Sc5BSe4 (I4/m)
functional: DFT (r2SCAN)
r2SCAN resistivity of a square wire of width 8 nm at room temperature, including any spin-orbit correction: 38.7 μΩ-cm
Drude momentum relaxation time of electrons at room temperature in r2SCAN, with any spin-orbit coupling correction included: 12.6 fs
resistivity due to phonon scattering at 77 K, calculated with Ziman's formula: 4.06 μΩ-cm
ωp (r2SCAN + SOC correction, if any): 3.61 eV
temperature coefficient of the phonon-limited resistivity at room temperature (r2SCAN, with any spin-orbit correction): 0.383 % per K
r2SCAN electrical resistivity anisotropy ratio (max/min, including any SOC correction): 1.24